SCAN gives CrHfAs2 (P-3m1, No. 164) (ε_biax = +2% in the (0001) plane) a total magnetic moment per atom of 0.00 μ_B/atom.
HSE06 predicts that ScMoO3 (P-1, No. 2) has a total magnetic moment per atom of 0.00 μ_B/atom.